compound	space group	theory	unit cell volume (Z = 1) [Å³]
AgAu12Zn3	P4/mmm	r²SCAN	269.6